monoclinic N2 Zr5 [C2/c, monoclinic] by phonons alone in r²SCAN, at 300 K => electron MFP at 300 K (r²SCAN, incl. SOC correction if any) 3.1 nm, resistivity due to phonon scattering at 300 K, calculated with the r2SCAN functional and any correction for spin-orbit interaction 97.87 μΩ-cm
trigonal Mo1 Se4 W1 [P-3m1, trigonal], molybdenum-site vacancy, in the growth limit that most favours this defect by r²SCAN+rVV10 with HSE06 band edges (remark: further charges may be stable) => formation energy in the 0 charge state with the Fermi level at the valence band maximum 3.67 eV, formation energy in the -1 charge state with the Fermi level at the valence band maximum 4.00 eV, formation energy in the -2 charge state with the Fermi level at the valence band maximum 4.77 eV, formation energy in the -4 charge state with the Fermi level at the valence band maximum 6.12 eV